DFT results

## Zr4InGeC2 (P-6m2)
r²SCAN results
per-atom electron population of the occupied Zr(4d) states: 2.9
band center ε_4d − EF of occupied Zr states: -2.62 eV
per-atom electron population of the occupied In(5s) states: 1.2
band center ε_5s − EF of occupied In states: -5.26 eV
per-atom electron population of the occupied In(5p) states: 2.2
band center ε_5p − EF of occupied In states: -2.27 eV

## amorphous Al2O3, Co on Al's site, mean over sites
HSE results
remark: this method missed its lab check; a learned potential made the glass
unrelaxed charge transition level from E_VBM, +1 → 0 in the +1 geometry: 2.05 eV
EC − Et, vertical transition +1 → 0: 3.43 eV
unrelaxed charge transition level from E_VBM, 0 → -1 in the 0 geometry: 3.55 eV
EC − Et, vertical transition 0 → -1: 1.91 eV
unrelaxed charge transition level from E_VBM, -1 → 0 in the -1 geometry: 0.78 eV
EC − Et, vertical transition -1 → 0: 4.69 eV

## CdZn3Se3Te (R3m)
SevenNet-l3i5 (machine-learned potential) results
lowest optical-branch frequency at the BZ center (negative for an imaginary mode): 46.39 1/cm

## Ba2SiS4 (P21/m), hole transport
HSE06 + SOC results
max. power factor/τ (T = 300 K): 16 ×10¹⁰ W/(m K² s)
max. power factor/τ (T = 600 K): 29 ×10¹⁰ W/(m K² s)
max. power factor/τ (T = 900 K): 39 ×10¹⁰ W/(m K² s)

## CuS(0001)/TiW(100) [bcc (100)]
r2SCAN+rVV10 results
separation work: 5.37 J m-2
closest atomic contact across the interface: 2.38 angstrom
ΔΦ (CuS relative to TiW): -0.108 eV

## CuAu3Te2 (R-3m)
r2SCAN + SOC results
r2SCAN gap with SOC: 0.83 eV

## RbUH2Br8 (P-1)
r2SCAN+rVV10 shifted to the HSE06 gap results
refractive index at 589 nm for light polarized at 31° to a: 1.86
index of refraction at 589 nm along a principal axis tilted 36° from b: 1.88
n(589 nm) at 35° from c: 1.92

## Rb2LiLaCl6 (Fm-3m)
r2SCAN+rVV10 results
E_form: -2.46 eV per atom

## ordered Mg0.5Zn0.5S (P-4m2), hole transport
HSE06 + SOC results
Seebeck coefficient (1e+18 cm⁻³ doping, 300 K): 620 μV K⁻¹
Seebeck coefficient (1e+19 cm⁻³ doping, 300 K): 423 μV K⁻¹
Seebeck coefficient (1e+20 cm⁻³ doping, 300 K): 237 μV K⁻¹
Seebeck coefficient (1e+21 cm⁻³ doping, 300 K): 93 μV K⁻¹

## delafossite CuGaO2, Ga_i
r2SCAN with HSE06 band edges results
remark: further charges may be stable
E_CBM - E(3+/2+): 2.32 eV
E(2+/+) - E_VBM: 0.79 eV
E_CBM - E(2+/+): 1.66 eV

## CaAg3In3 (Pmmn)
r²SCAN results
EFG Vzz (Ca): -0.28 ×10²¹ V/m²
EFG asymmetry (Ca): 0.42
modulus of the calcium nuclear quadrupole coupling e²Qq/h: 0.277 MHz
position of the highest-frequency peak in the calcium NQR spectrum: 0.058 MHz

## In0.8125Ga0.1875As0.1875P0.6875Sb0.125–AlP0.4375Sb0.5625 heterointerface, (001) orientation, at the in-plane lattice constant of InP
HSE06 + SOC results
valence band step from AlP0.4375Sb0.5625 to In0.8125Ga0.1875As0.1875P0.6875Sb0.125: -0.002 eV
theoretical band gap Eg of In0.8125Ga0.1875As0.1875P0.6875Sb0.125: 0.899 eV
theoretical band gap Eg of AlP0.4375Sb0.5625: 1.367 eV

## Ba2CaTeO6 (Fm-3m)
r2SCAN+U, scaled to measurement results
r2SCAN+U-derived photon energy of Mn(II) emission: 2.35 eV

## Sc3Pt2CuIn3 (P-62m)
r²SCAN results
ε′(633 nm): -0.05
optical dielectric constant (imaginary part, 633 nm): 23

## AlNb4Te8 (R3m)
r2SCAN+rVV10 results
ΔE_hull: 8 meV atom⁻¹
atomization energy per atom: 4.47 eV per atom
mass per unit volume: 6.69 g cm⁻³
formation energy per atom including spin-orbit coupling: -0.551 eV per atom

## PtPSe4 (C2/m)
r2SCAN+rVV10 results
CIE L*: 70
CIELAB a*: 2
b* coordinate in CIELAB colour space: -6
chroma (C*ab): 6